Calculated properties

amorphous hafnium strontium zirconium oxide (Sr/(Hf+Sr+Zr) = 0.19, Zr/(Hf+Sr+Zr) = 0.11); r²SCAN+rVV10 (remark: a learned potential made the glass; this method failed its lab check; its conductivities tend to be low); κAF(100 K): 0.395 W m⁻¹ K⁻¹; κAF(150 K): 0.530 W m⁻¹ K⁻¹; κAF(200 K): 0.629 W m⁻¹ K⁻¹; κAF(250 K): 0.701 W m⁻¹ K⁻¹; κAF(400 K): 0.815 W m⁻¹ K⁻¹; κAF(500 K): 0.850 W m⁻¹ K⁻¹
tetragonal NiRh2Sb (I4/mmm); DFT-PBEsol; calculated bandgap energy: 0.00 eV
monoclinic B4FN3O (Cm); hybrid DFT (HSE06); calculated bandgap energy: 5.99 eV
AgB2O4 (I-42d); DFT (r2SCAN); calculated bandgap energy: 0.63 eV
tetragonal Be2SSe (P-4m2), at 3 GPa; PET-OMat-S+D3(BJ) (machine-learned potential); frequency of the lowest Γ-point optical mode (negative values denote imaginary frequencies): 179.9 cm⁻¹
trigonal Cl9Mg2MnRb3 (P-3m1); r²SCAN+U+rVV10; magnetization M: 0.00 μB per atom
rhombohedral Mo7Sc6 (R-3m); DFT (r2SCAN); absorption cross section per particle volume (C_abs/V) for a small sphere immersed in water, 400 to 700 nm: 14 μm²/μm³; absorption cross section per particle volume (C_abs/V) for a small sphere immersed in water, 700 to 1350 nm: 3.9 μm²/μm³
orthorhombic Ga7Ge2 (Pmna); DFT (r2SCAN); volume per atom: 20.1 Å³/atom
cubic Cl6Fr2KY (Fm-3m); r²SCAN+rVV10; volume per atom: 34.3 Å³/atom
Fm-3m TiC(100)/Cmc2_1 K2S3(110); r²SCAN+rVV10; closest atomic contact across the interface: 2.60 angstrom; interface dipole Δ: 1.09 eV
monoclinic Cl6CuNaRh (C2/c); r²SCAN+U; electric field gradient Vzz at Na: -0.52 ×10²¹ V/m²; asymmetry parameter of the electric field gradient at Na: 0.86; Na quadrupolar coupling magnitude: 1.31 MHz; highest nuclear quadrupole resonance frequency of sodium: 0.730 MHz; electric field gradient Vzz at Cu: 21.4 ×10²¹ V/m²; asymmetry parameter of the electric field gradient at Cu: 0.04
tetragonal C2Mn6Ta5Ti (I4_1md); DFT (r2SCAN); maximum local magnetic moment: 3.12 μB; Js: 0.32 T; modulus of the electron spin polarization P(EF): 14 %; ferromagnetic stabilization energy relative to the lowest competing magnetic order: -75 meV per magnetic atom